First-principles data

Ca2MgWO6 [C2/m] was studied in r2SCAN meta-GGA, where its electron density of states mass equals 3.9 m_e, its effective density of conduction states at 300 K equals 1.9e+20 per cm³, its distance to the next conduction band equals 0.17 eV, its hole mass equals 2.2 m_e, its hole density of states mass equals 3.3 m_e and its effective density of valence states at 300 K equals 1.5e+20 per cm³.

Within r2SCAN meta-GGA, parawollastonite (CaSiO3) [P21/c] is found to have an electron density of states mass of 0.50 m_e, an effective density of conduction states at 300 K of 8.9e+18 per cm³, a distance to the next conduction band of 0.52 eV, a hole mass of 17 m_e, a hole density of states mass of 15 m_e and an effective density of valence states at 300 K of 1.5e+21 per cm³.

AgAlCr4Se8 [#216] was studied in r2SCAN meta-GGA, where its electron density of states mass equals 0.46 m_e, its effective density of conduction states at 300 K equals 7.8e+18 per cm³, its distance to the next conduction band of its spin equals 0.03 eV, its distance to the conduction bottom of the other spin equals 0.03 eV, its hole mass equals 1.7 m_e and its hole density of states mass equals 3.1 m_e.

Within r2SCAN meta-GGA, Y2SbH3 [#12] is found to have an electron density of states mass of 0.84 m_e, an effective density of conduction states at 300 K of 1.9e+19 per cm³, a distance to the next conduction band of 0.94 eV, a hole mass of 0.30 m_e, a hole density of states mass of 0.50 m_e and an effective density of valence states at 300 K of 8.8e+18 per cm³.

RbLi2PSe4 [#121] was studied in r2SCAN+rVV10, where its electron density of states mass equals 0.57 m_e, its effective density of conduction states at 300 K equals 1.1e+19 per cm³, its distance to the next conduction band equals 1.92 eV, its hole mass equals 1.8 m_e, its hole density of states mass equals 2.6 m_e and its effective density of valence states at 300 K equals 1e+20 per cm³.

NaCaMgFeSi4O12 [#5] was studied in r2SCAN+U, where its electron density of states mass equals 29 m_e, its effective density of conduction states at 300 K equals 3.8e+21 per cm³, its distance to the next conduction band of its spin equals 0.01 eV, its hole mass equals 4.1 m_e, its hole density of states mass equals 3.6 m_e and its effective density of valence states at 300 K equals 1.7e+20 per cm³.

ZnInAlO4 [Cmcm] was studied in r2SCAN meta-GGA, where its electron density of states mass equals 0.29 m_e, its effective density of conduction states at 300 K equals 3.8e+18 per cm³, its distance to the next conduction band equals 3.45 eV, its hole mass equals 1.9 m_e, its hole density of states mass equals 2.5 m_e and its effective density of valence states at 300 K equals 1e+20 per cm³.

Within r2SCAN+rVV10, C6H4ClN3O4 [#4] is found to have an electron density of states mass of 12 m_e, an effective density of conduction states at 300 K of 1.1e+21 per cm³, a distance to the next conduction band of 0.00 eV, a hole mass of 5.2 m_e, a hole density of states mass of 9.2 m_e and an effective density of valence states at 300 K of 7e+20 per cm³.

Rb2Zr6O13 [C2/m] was studied in r2SCAN meta-GGA, where its electron density of states mass equals 7.3 m_e, its effective density of conduction states at 300 K equals 4.9e+20 per cm³, its distance to the next conduction band equals 0.00 eV, its hole mass equals 12 m_e, its hole density of states mass equals 12 m_e and its effective density of valence states at 300 K equals 1.1e+21 per cm³.

ordered Mg0.5Cd0.5Se [#115] was studied in r2SCAN+rVV10, where its electron density of states mass equals 0.17 m_e, its effective density of conduction states at 300 K equals 1.8e+18 per cm³, its distance to the next conduction band equals 1.60 eV, its hole mass equals 0.97 m_e, its hole density of states mass equals 2.0 m_e and its effective density of valence states at 300 K equals 7.1e+19 per cm³.

RbInBr6 [#1] was studied in r2SCAN+rVV10, where its electron density of states mass equals 6.3 m_e, its effective density of conduction states at 300 K equals 4e+20 per cm³, its distance to the next conduction band equals 0.98 eV, its hole mass equals 2.9 m_e, its hole density of states mass equals 5.8 m_e and its effective density of valence states at 300 K equals 3.5e+20 per cm³.

Within r2SCAN meta-GGA, LaNb3O9 [#12] is found to have an electron density of states mass of 0.92 m_e, an effective density of conduction states at 300 K of 2.2e+19 per cm³, a distance to the next conduction band of 0.03 eV, a hole mass of 2.4 m_e, a hole density of states mass of 3.5 m_e and an effective density of valence states at 300 K of 1.6e+20 per cm³.

CsScP2Se2S5 [#5] was studied in r2SCAN+rVV10, where its electron density of states mass equals 1.1 m_e, its effective density of conduction states at 300 K equals 3e+19 per cm³, its distance to the next conduction band equals 0.42 eV, its hole mass equals 1.8 m_e, its hole density of states mass equals 1.5 m_e and its effective density of valence states at 300 K equals 4.7e+19 per cm³.

Li2MnPoO6 [#34] was studied in r2SCAN meta-GGA, where its electron density of states mass equals 3.6 m_e, its effective density of conduction states at 300 K equals 1.7e+20 per cm³, its distance to the next conduction band of its spin equals 0.00 eV, its hole mass equals 8.3 m_e, its hole density of states mass equals 12 m_e and its effective density of valence states at 300 K equals 1.1e+21 per cm³.

Ce2Te4O11 [#15] was studied in r2SCAN+U, where its electron density of states mass equals 3.1 m_e, its effective density of conduction states at 300 K equals 1.4e+20 per cm³, its distance to the next conduction band of its spin equals 0.00 eV, its distance to the conduction bottom of the other spin equals 0.06 eV, its hole density of states mass equals 16 m_e and its effective density of valence states at 300 K equals 1.5e+21 per cm³.